Calculated properties

[vdW-DF3-opt2] tetragonal CsCu2Sb (P4/nmm, tetragonal): unit cell volume (Z = 2) = 235.8 Å³
[DFT (r2SCAN)] orthorhombic MoCoNi2 (Cmcm, orthorhombic): unit cell volume = 182.8 Å³, number of formula units Z = 4, volume per atom = 11.42 Å³
[PET-OMat-S (machine-learned potential)] hexagonal LaSH (P6_3/mmc, hexagonal): unit cell volume = 108.2 Å³, number of atoms in the cell = 6, volume per atom = 18.03 Å³
[DFT (PBEsol)] tetragonal LaAs2O4I (P4/mmm, tetragonal): unit cell volume (Z = 1) = 128.7 Å³
[r²SCAN+SOC] YLuRu4Ge2Si2 (Amm2): unit cell volume = 336.8 Å³, number of atoms in the cell = 20, volume per atom = 16.84 Å³
[DFT (r2SCAN)] CeMnAsO (P4/nmm): unit cell volume (8 atoms) = 147.0 Å³
[r²SCAN+U] rutile TiO2 (P42/mnm): unit cell volume = 62.70 Å³, number of formula units Z = 2, volume per atom = 10.45 Å³
[GFN1-xTB (tight binding)] Ag (Fm-3m): unit cell volume (4 atoms) = 75.61 Å³, volume per atom = 18.90 Å³
[optB88-vdW] hexagonal BaZn2Sn3 (P6/mmm, hexagonal): unit cell volume (6 atoms) = 168.2 Å³
[r²SCAN+D4] orthorhombic Si2H6S (Pnn2, orthorhombic): unit cell volume (Z = 2) = 245.7 Å³, volume per atom = 13.65 Å³
[DFT (PBEsol)] tetragonal Mo2RuRh3Si2 (I4mm, tetragonal): unit cell volume (16 atoms) = 213.3 Å³
[DFT (PBEsol)] tetragonal Sr2SeF2 (I4/mmm, tetragonal): unit cell volume (Z = 2) = 201.8 Å³, volume per atom = 20.18 Å³
[SevenNet-l3i5 (machine-learned potential)] orthorhombic AuCu4MgZn3 (Fmm2, orthorhombic): unit cell volume = 505.9 Å³, number of atoms in the cell = 36
[DFT (r2SCAN)] tetragonal Zn2OTe (I-42d, tetragonal): unit cell volume = 295.7 Å³, number of atoms in the cell = 16
[r²SCAN+SOC] orthorhombic ZrMoSi (Fmmm, orthorhombic): unit cell volume = 392.6 Å³, number of formula units Z = 8, volume per atom = 16.36 Å³
[MACE-MPA-0 (machine-learned potential)] tetragonal CoNi2Si6 (I4/mmm, tetragonal): unit cell volume (Z = 2) = 238.5 Å³, volume per atom = 13.25 Å³
[DFT (r2SCAN)] tetragonal NiMn2FeSe4 (I-4, tetragonal): unit cell volume = 362.2 Å³, number of atoms in the cell = 16
[MACE-MPA-0 (machine-learned potential)] orthorhombic Ta2HfTiO8 (Immm, orthorhombic): unit cell volume = 285.5 Å³, number of atoms in the cell = 24
[r²SCAN+rVV10] Ge2TiNbO6 (R3): unit cell volume (hexagonal axes, Z = 3) = 422.5 Å³
[hybrid DFT (HSE06)] orthorhombic PtPdAgIn (Cmm2, orthorhombic): unit cell volume (Z = 2) = 134.8 Å³
[r²SCAN+rVV10] tetragonal Y5Sb4Te (I4/mmm, tetragonal): unit cell volume (Z = 2) = 588.6 Å³
[r²SCAN+rVV10] monoclinic PtSn3O5 (Pc, monoclinic): unit cell volume = 249.5 Å³, number of formula units Z = 2, volume per atom = 13.86 Å³
[DFT (PBEsol)] fluorite-type cobalt disilicide (Fm-3m, cubic): unit cell volume = 149.9 Å³, number of atoms in the cell = 12
[PET-OMAD-S (machine-learned potential)] tetragonal TiNb2N3 (P4/mmm, tetragonal): unit cell volume (12 atoms) = 122.0 Å³